Calculated properties

We ran r2SCAN on CaC7 [Cmmm] and found that its cell volume (Z = 4) is 336.6 Å³.
We ran vdW-DF on orthorhombic MgInIBrCl [Pmmm, #47] and found that its cell volume (5 atoms) is 168.3 Å³.
When GdNi2B2 [C2/c] is calculated with PBE+U, the cell volume (Z = 4) is 247.8 Å³.
We ran r2SCAN on triclinic SrIn<sub>2</sub>WTe<sub>6</sub> [P-1, #2] and found that its cell volume is 1456 Å³, its number of atoms in the cell is 40 and its volume per atom is 36.40 Å³.
When monoclinic Ag<sub>3</sub>LaGa<sub>2</sub>O<sub>6</sub> [C2/m, #12] is calculated with r2SCAN, the cell volume is 335.0 Å³ and the number of formula units Z is 2.
When tetragonal Co<sub>2</sub>PtNiAl<sub>4</sub> [P4/mmm, #123] is calculated with PBEsol, the cell volume is 97.10 Å³ and the number of formula units Z is 1.
We ran GAM on tetragonal Pb<sub>3</sub>SnSeTe<sub>3</sub> [P4/mmm, #123] and found that its cell volume (8 atoms) is 293.1 Å³ and its volume per atom is 36.63 Å³.
When tetragonal W<sub>2</sub>SiP [P4mm, #99] is calculated with HSE06, the cell volume is 55.10 Å³ and the number of atoms in the cell is 4.
We ran MACE-MPA-0 (machine-learned potential) on rhombohedral PtGa<sub>2</sub>SnO<sub>6</sub> [R3, #146] and found that its cell volume (hexagonal axes, 30 atoms) is 348.6 Å³ and its volume per atom is 11.62 Å³.
We ran r2SCAN+rVV10 on orthorhombic SrLu<sub>2</sub>S<sub>4</sub> [Pnma, #62] and found that its cell volume (Z = 4) is 647.9 Å³ and its volume per atom is 23.14 Å³.
When monoclinic Na<sub>2</sub>InSbS<sub>4</sub> [P2/m, #10] is calculated with r2SCAN, the cell volume is 176.2 Å³ and the number of atoms in the cell is 8.
We ran PBE+D3 on orthorhombic Cs<sub>2</sub>Pb<sub>2</sub>I<sub>3</sub>ClBr<sub>2</sub> [Fmmm, #69] and found that its cell volume (40 atoms) is 1826 Å³.
We ran r2SCAN on rhombohedral TiO<sub>3</sub> [R-3m, #166] and found that its cell volume (hexagonal axes) is 169.3 Å³ and its number of formula units Z is 3.
We ran PBEsol on monoclinic Na<sub>2</sub>Ni<sub>3</sub>P<sub>2</sub>Cl<sub>2</sub> [C2/c, #15] and found that its cell volume (36 atoms) is 622.5 Å³.
We ran PBEsol on RhCuCd4 [I422] and found that its cell volume is 218.1 Å³ and its number of atoms in the cell is 12.
When Ca3Zn3Hg [Imm2] is calculated with PBEsol, the cell volume (14 atoms) is 339.5 Å³ and the volume per atom is 24.25 Å³.
When orthorhombic Mg<sub>2</sub>Ti<sub>3</sub>O<sub>8</sub> [Pmn2<sub>1</sub>, #31] is calculated with r2SCANh, the cell volume (26 atoms) is 280.8 Å³ and the volume per atom is 10.80 Å³.
We ran PBEsol on AlCNi3 [Pm-3m] and found that its cell volume (5 atoms) is 51.88 Å³ and its volume per atom is 10.38 Å³.
When tetragonal Na<sub>5</sub>HCl<sub>4</sub> [I4/mmm, #139] is calculated with r2SCAN, the cell volume (Z = 2) is 419.7 Å³.
We ran r2SCAN on trigonal ordered Ta<sub>0.375</sub>Nb<sub>0.625</sub>P [P3m1, #156] and found that its cell volume is 254.8 Å³ and its number of atoms in the cell is 16.
When hexagonal HfGe [P6<sub>3</sub>/mmc, #194] is calculated with TM, the cell volume is 80.59 Å³, the number of atoms in the cell is 4 and the volume per atom is 20.15 Å³.
We ran HSE06 on monoclinic BaV<sub>3</sub>O<sub>8</sub> [P2<sub>1</sub>/m, #11] and found that its cell volume is 326.6 Å³ and its number of atoms in the cell is 24.
We ran r2SCAN on In6WO12 [R-3] and found that its cell volume (hexagonal axes, Z = 3) is 702.2 Å³.
We ran PBEsol on monoclinic KBO<sub>2</sub> [C2/m, #12] and found that its cell volume (Z = 4) is 204.2 Å³.